CaRh2Al9 (I41/amd) was studied in DFT (r2SCAN), where its Rh 4d orbital occupancy per atom equals 8.5, its Rh 4d-band center vs. EF (occupied states) equals -3.54 eV, its Al 3p orbital occupancy per atom equals 2.2 and its Al 3p-band center vs. EF (occupied states) equals -4.21 eV.